Simulation summary

According to HSE06, SnGeTe2 in Pm, monoclinic has a calculated bandgap energy of 0.25 eV.
At the PBEsol level, Ti2PdN in R-3m, rhombohedral shows a calculated bandgap energy of 0.00 eV.
According to r²SCAN+U, Fe3Cr2Ti(PO4)6 in P1, triclinic has a calculated bandgap energy of 0.19 eV.
At the RS-DDH level, Rb2PbZn2S4 in C2/m shows a calculated bandgap energy of 2.72 eV.
At the HSE06 level, a (001)-oriented surface of CaIn2Ir4Sn4 in I-42m, tetragonal (9.6 Å thin film) shows a calculated bandgap energy of 0.00 eV.
According to r2SCAN, SnSi4 in I41/amd has a calculated bandgap energy of 0.44 eV.
According to HSE06, cerussite (lead carbonate) has a calculated bandgap energy of 4.63 eV. In experiments on it, the band gap is 4.4 eV.
At the HSE06 level, Ca6Sb2AsP in P21/c, monoclinic shows a calculated bandgap energy of 1.69 eV.